First-principles data

We ran PBE0-1/3 on monoclinic Cr2Br7Cl [Cm] (in the Mo2Br7Cl lattice) and found that its net spin moment is 0.40 μB per atom.
We ran PBEsol on As substituting for S (next to 6 Mg) in Mg6CdZnS8 [P4/mmm] (1 in 16) (remark: doubtful) and found that its total magnetization of the cell is 0.349 Bohr magnetons and its maximum local spin moment is 0.141 Bohr magnetons.
We ran r2SCAN on orthorhombic Zr3PN [Cmcm] and found that its shortest Zr–N bond length is 2.22 Å and its shortest Zr–P bond length is 2.64 Å.
When a H interstitial defect (H_{i}) in monoclinic Sb2Te3 (antimony telluride) [C2/m] is calculated with a hydrogen-like model (on r2SCAN+rVV10's band mass) (remark: a hydrogen-like estimate), the trap depth of the deepest defect level, relative to the nearest band edge is 0.00 eV and the donor transition level below the conduction band minimum is 0.00 eV.
We ran r2SCAN on tetragonal Sc6GaN6 [I4/mmm] and found that its weighted surface energy of the Wulff shape is 0.67 J/m^2, its area fraction of the dominant facet family in the Wulff shape is 64 %, its Wulff shape flatness is 3.76, its elongation ratio of the Wulff shape is 1, its Wadell sphericity of the Wulff polyhedron is 0.67 and its formation energy of a 5 nm nanoparticle is -1.816 eV atom⁻¹.
When rutile molybdenum dioxide [P4_2/mnm] is calculated with HSE12, the calculated energy gap is 0.00 eV.
When triclinic C7H10CoN2O11 [P-1] is calculated with r2SCAN+U+rVV10, the pressure derivative of the band gap is -94.6 meV/GPa, the calculated dE_g/d ln V is 2.23 eV, the calculated direct-gap volume deformation potential aV is 2.32 eV, the relative change in magnetic moment per unit volumetric strain, (dM/M)/(dV/V) is -0.01 and the bulk modulus is 23.5 GPa.
We ran r2SCAN with HSE06 band edges on a S vacancy defect (Vac_{S}) in orthorhombic Ga3Al2P3S3 [Pmm2] (1b site (0, 0.5, 0.22)) (remark: further charges may be stable) and found that its emission bandwidth at 300 K for electron capture by a center of charge +2 is 0.52 eV.